Computed values

At the DFT-r2SCAN level, Pd₂MgRb₂O₆ (C2/m) shows a mean Bader basin volume V_Bader of Rb of 22.4 Å3, a mean Bader basin volume V_Bader of Mg of 4.7 Å3, a mean Bader basin volume V_Bader of Pd of 11.5 Å3 and a mean Bader basin volume V_Bader of O of 13.7 Å3.

At the DFT-r2SCAN level, Mn₂Ag₁₄Se₉ (P3̄) shows a mean Bader basin volume V_Bader of Ag of 21.1 Å3, a mean Bader basin volume V_Bader of Mn of 14.3 Å3 and a mean Bader basin volume V_Bader of Se of 26.7 Å3.

According to r2SCAN+rVV10, RhNbS₄ (Pmn2₁) has a mean Bader basin volume V_Bader of Rh of 13.5 Å3, a mean Bader basin volume V_Bader of Nb of 11.6 Å3 and a mean Bader basin volume V_Bader of S of 22.5 Å3.

According to r2SCAN+rVV10, C₁₃H₁₄N₂O₄ (P1̄) has a mean Bader basin volume V_Bader of C of 8.8 Å3, a mean Bader basin volume V_Bader of H of 6.0 Å3, a mean Bader basin volume V_Bader of O of 16.7 Å3 and a mean Bader basin volume V_Bader of N of 12.8 Å3.

According to r2SCAN+rVV10, Sr₈N₄S (F4̄3m) has a mean Bader basin volume V_Bader of Sr of 23.8 Å3, a mean Bader basin volume V_Bader of N of 24.9 Å3 and a mean Bader basin volume V_Bader of S of 44.8 Å3.

According to DFT-r2SCAN, KH₃FPO₄ (P2₁/c) has a mean Bader basin volume V_Bader of K of 19.9 Å3, a mean Bader basin volume V_Bader of H of 1.2 Å3, a mean Bader basin volume V_Bader of P of 2.8 Å3, a mean Bader basin volume V_Bader of O of 17.0 Å3 and a mean Bader basin volume V_Bader of F of 18.1 Å3.

According to DFT-r2SCAN, Ta₂ZrC₂ (Immm) has a mean Bader basin volume V_Bader of Zr of 13.7 Å3, a mean Bader basin volume V_Bader of Ta of 15.6 Å3 and a mean Bader basin volume V_Bader of C of 12.5 Å3.

At the r2SCAN+rVV10 level, C₅H₈O₅ (C2) shows a mean Bader basin volume V_Bader of C of 6.7 Å3, a mean Bader basin volume V_Bader of H of 4.9 Å3 and a mean Bader basin volume V_Bader of O of 16.3 Å3.

At the DFT-r2SCAN level, CaLaCuSi3 (Fmmm) shows a mean Bader basin volume V_Bader of Ca of 14.2 Å3, a mean Bader basin volume V_Bader of La of 22.6 Å3, a mean Bader basin volume V_Bader of Cu of 18.4 Å3 and a mean Bader basin volume V_Bader of Si of 23.5 Å3.

According to DFT-r2SCAN, Al₅La₃S₁₂ (Ia3̄d) has a mean Bader basin volume V_Bader of La of 20.5 Å3, a mean Bader basin volume V_Bader of Al of 5.1 Å3 and a mean Bader basin volume V_Bader of S of 29.2 Å3.

According to r2SCAN+rVV10, Cs₂Se₄S (P1̄) has a mean Bader basin volume V_Bader of Cs of 38.0 Å3, a mean Bader basin volume V_Bader of Se of 33.3 Å3 and a mean Bader basin volume V_Bader of S of 26.6 Å3.

According to r2SCAN+rVV10, TaLiCs₂Se₄ (Fddd) has a mean Bader basin volume V_Bader of Cs of 40.0 Å3, a mean Bader basin volume V_Bader of Li of 3.7 Å3, a mean Bader basin volume V_Bader of Ta of 16.0 Å3 and a mean Bader basin volume V_Bader of Se of 44.1 Å3.

At the r2SCAN+rVV10 level, VLiK₂Se₄ (Fddd) shows a mean Bader basin volume V_Bader of K of 22.3 Å3, a mean Bader basin volume V_Bader of Li of 3.6 Å3, a mean Bader basin volume V_Bader of V of 10.7 Å3 and a mean Bader basin volume V_Bader of Se of 41.0 Å3.

According to DFT-r2SCAN, TiZr₆Hf (Amm2) has a mean Bader basin volume V_Bader of Hf of 27.2 Å3, a mean Bader basin volume V_Bader of Zr of 22.6 Å3 and a mean Bader basin volume V_Bader of Ti of 17.7 Å3.

According to r2SCAN+rVV10, Ag₂KSb₂ (C2/m) has a mean Bader basin volume V_Bader of K of 20.3 Å3, a mean Bader basin volume V_Bader of Ag of 23.0 Å3 and a mean Bader basin volume V_Bader of Sb of 32.6 Å3.

According to r2SCAN+U, Tl2InUI6 (R3) has a mean Bader basin volume V_Bader of Tl of 35.3 Å3, a mean Bader basin volume V_Bader of In of 33.2 Å3, a mean Bader basin volume V_Bader of U of 24.6 Å3 and a mean Bader basin volume V_Bader of I of 54.4 Å3.

At the r2SCAN+rVV10 level, Rb3Bi2PuS6 (C2/m) shows a mean Bader basin volume V_Bader of Rb of 27.6 Å3, a mean Bader basin volume V_Bader of Bi of 22.4 Å3, a mean Bader basin volume V_Bader of Pu of 21.1 Å3 and a mean Bader basin volume V_Bader of S of 32.0 Å3.

According to DFT-r2SCAN, ZnCuY (Pnma) has a mean Bader basin volume V_Bader of Y of 16.2 Å3, a mean Bader basin volume V_Bader of Cu of 20.0 Å3 and a mean Bader basin volume V_Bader of Zn of 19.4 Å3.

According to DFT-r2SCAN, Ba₂Se₃O₈ (P1̄) has a mean Bader basin volume V_Bader of Ba of 24.9 Å3, a mean Bader basin volume V_Bader of Se of 17.6 Å3 and a mean Bader basin volume V_Bader of O of 17.2 Å3.

According to DFT-r2SCAN, La2RhPdP2 (P-6m2) has a mean Bader basin volume V_Bader of La of 20.8 Å3, a mean Bader basin volume V_Bader of Rh of 20.7 Å3, a mean Bader basin volume V_Bader of Pd of 20.6 Å3 and a mean Bader basin volume V_Bader of P of 21.2 Å3.

According to DFT-r2SCAN, Al₂₂Mg₇O₄₀ (Cm) has a mean Bader basin volume V_Bader of Mg of 4.7 Å3, a mean Bader basin volume V_Bader of Al of 3.3 Å3 and a mean Bader basin volume V_Bader of O of 13.5 Å3.

At the DFT-r2SCAN level, Mn₂VSi₆ (C222) shows a mean Bader basin volume V_Bader of V of 9.3 Å3, a mean Bader basin volume V_Bader of Mn of 10.5 Å3 and a mean Bader basin volume V_Bader of Si of 12.6 Å3.

According to r2SCAN+U+rVV10, CsTiSnBr6 (C2) has a mean Bader basin volume V_Bader of Cs of 40.5 Å3, a mean Bader basin volume V_Bader of Ti of 10.6 Å3, a mean Bader basin volume V_Bader of Sn of 25.3 Å3 and a mean Bader basin volume V_Bader of Br of 39.7 Å3.

At the DFT-r2SCAN level, BaSc₃B₄O₁₂ (R32) shows a mean Bader basin volume V_Bader of Ba of 22.3 Å3, a mean Bader basin volume V_Bader of Sc of 8.5 Å3, a mean Bader basin volume V_Bader of B of 1.5 Å3 and a mean Bader basin volume V_Bader of O of 14.9 Å3.